Calculated properties

Q: What does WC give for Pd2NiIn (P4/mmm)?
A: The unit-cell volume (4 atoms) is 59.63 Å³ and the volume per atom is 14.91 Å³.

Q: What does HSE12 give for Ta3W5 (Im-3m, cubic)?
A: The unit-cell volume (16 atoms) is 263.1 Å³.

Q: What does PET-OMat-S (machine-learned potential) give for CoGe (P63/mmc)?
A: The unit-cell volume (Z = 2) is 55.02 Å³ and the volume per atom is 13.76 Å³.

Task: estimate the r2SCAN+rVV10 result for Tl3PaS4 (I-43m, cubic).
Answer: unit-cell volume (Z = 2) 450.6 Å³

Task: estimate the r²SCAN result for LiSi2N3 (Cmc21, orthorhombic).
Answer: unit-cell volume 232.3 Å³, number of atoms in the cell 24 and volume per atom 9.680 Å³

Q: What does HSE06+D3 give for ZrTi3S8 (P2/m, monoclinic)?
A: The unit-cell volume is 251.4 Å³ and the number of formula units Z is 1.

Q: What does rev-vdW-DF2 give for Mg2LaYZn4In2 (C222, orthorhombic)?
A: The unit-cell volume is 431.6 Å³, the number of formula units Z is 2 and the volume per atom is 21.58 Å³.

Task: estimate the PET-OMAD-S (machine-learned potential) result for SiO2 (P21, monoclinic).
Answer: unit-cell volume 184.0 Å³ and number of formula units Z 4

Q: What does PBEsol give for Ag3CuI4 (P-43m, cubic)?
A: The unit-cell volume is 252.3 Å³ and the number of atoms in the cell is 8.

Q: What does PBEsol give for AgRh5Co6Al4 (Cm, monoclinic)?
A: The unit-cell volume (32 atoms) is 402.5 Å³.

Q: What does r2SCAN+rVV10 give for As4TeSe5 (P-1)?
A: The unit-cell volume is 539.4 Å³ and the number of atoms in the cell is 20.

Task: estimate the PBE result for RuCo3GeSi3 (R3, rhombohedral).
Answer: unit-cell volume (hexagonal axes, 24 atoms) 286.5 Å³

Q: What does r²SCAN give for Ga2V2S5 (R-3m, rhombohedral)?
A: The unit-cell volume (hexagonal axes) is 532.2 Å³, the number of formula units Z is 3 and the volume per atom is 19.71 Å³.

Task: estimate the HSE06 result for ordered Mg0.25Zn0.75Se (Cc, monoclinic).
Answer: unit-cell volume 767.0 Å³ and number of atoms in the cell 32

Q: What does r²SCAN give for Ba2CaH6 (Fm-3m)?
A: The unit-cell volume (Z = 4) is 614.7 Å³.

Q: What does LAK give for cubic Cs2HfBr6?
A: The unit-cell volume is 1297 Å³ and the number of atoms in the cell is 36.

Task: estimate the r²SCAN result for Cu3SbSe4 (Pmm2, orthorhombic).
Answer: unit-cell volume 182.9 Å³ and number of formula units Z 1

Q: What does r²SCAN give for V2N (Pnnm, orthorhombic)?
A: The unit-cell volume is 61.86 Å³, the number of atoms in the cell is 6 and the volume per atom is 10.31 Å³.

Q: What does PET-MAD-S 1.6 (machine-learned potential) give for Ge3Sn3N8 (Pm)?
A: The unit-cell volume is 201.2 Å³, the number of formula units Z is 1 and the volume per atom is 14.37 Å³.

Task: estimate the PBEsol result for RaIrPtSe4O2 (C2, monoclinic).
Answer: unit-cell volume (Z = 2) 399.2 Å³

Q: What does SOGGA give for Pd3Cd4 (Immm)?
A: The unit-cell volume is 235.6 Å³ and the number of formula units Z is 2.

Q: What does HSE06 give for LiAlSiS4 (I-4, tetragonal)?
A: The unit-cell volume is 291.8 Å³ and the number of formula units Z is 2.

Task: estimate the r2SCAN+rVV10 result for zinc-blende CdS (F-43m).
Answer: unit-cell volume 200.3 Å³, number of atoms in the cell 8 and volume per atom 25.04 Å³

Q: What does r²SCAN give for K3Cu2MgF9 (P4/mmm)?
A: The unit-cell volume (Z = 1) is 192.2 Å³.